Ra₂AsI [R3̄m, No. 166]
functional: GGA-PBEsol
conventional cell volume (hexagonal axes): 527.1 Å³
number of formula units Z: 3

Li₇B₂N₄(N₃) [Cm, No. 8]
functional: r²SCAN
conventional cell volume (32 atoms): 360.0 Å³

Sn₂Ta₂O₇ (tin tantalum oxide) [Fd3̄m, No. 227]
functional: vdW-DF3-opt2
conventional cell volume: 1210 Å³
number of atoms in the cell: 88

TiRh₄Pt₄ intermetallic [Cm, No. 8]
functional: r²SCAN
conventional cell volume: 261.2 Å³
number of formula units Z: 2
volume per atom: 14.51 Å³

ZrReSeTe₃ [P3m1, No. 156]
functional: r²SCAN+rVV10
conventional cell volume (Z = 1): 161.7 Å³

Ba₂OS [R3̄m, No. 166]
functional: r²SCAN
conventional cell volume (hexagonal axes): 319.3 Å³
number of atoms in the cell: 12

CeIrCd2 [Cmcm]
functional: r²SCAN
conventional cell volume: 349.1 Å³
number of formula units Z: 4

CdH₂Se₂O₈ [P2₁/c, No. 14]
functional: r²SCAN
conventional cell volume (Z = 4): 708.8 Å³